First-principles data

## GaBa2O4 (No. 139)
vdW-DF2 results
volume per atom: 17 A^3/atom